First-principles data

Br₂Cl₄LiNa₅ in C2; PBEsol; unit cell volume: 538.4 Å³; number of formula units Z: 2; volume per atom: 22.43 Å³
CaFeO4 in I41/a; SevenNet-0 (machine-learned potential); unit cell volume (Z = 4): 297.3 Å³